Simulation summary

When yttrium nickel germanide (YNi2Ge3) [I4/mmm, no. 139] is calculated with r²SCAN, the r2SCAN resistivity of a square wire of width 8 nm at 300 K, including any spin-orbit correction is 38.9 μΩ-cm, the electron Drude lifetime τ_D at T = 300 K from r2SCAN, with spin–orbit correction if any is 8.3 fs, the ρ_ph(77 K) from Ziman's formula (r2SCAN, with any SOC correction) is 5.25 μΩ-cm, the unscreened plasma frequency ω_p from the r²SCAN functional is 4.35 eV, the phonon-limited TCR at 300 K (r2SCAN, including any SOC correction) is 0.358 % per K and the ratio of worst-direction to best-direction resistivity in r2SCAN, after any SOC correction is 1.66. When La2Mg3Al [R-3m] is calculated with r²SCAN, the r2SCAN resistivity of a square wire of width 8 nm at 300 K, including any spin-orbit correction is 38.7 μΩ-cm, the electron Drude lifetime τ_D at T = 300 K from r2SCAN, with spin–orbit correction if any is 8.8 fs, the ρ_ph(77 K) from Ziman's formula (r2SCAN, with any SOC correction) is 7.53 μΩ-cm, the plasma energy ħω_p calculated with r2SCAN, including any SOC shift is 3.75 eV, the phonon-limited TCR at 300 K (r2SCAN, including any SOC correction) is 0.352 % per K and the ratio of worst-direction to best-direction resistivity in r2SCAN, after any SOC correction is 1.98.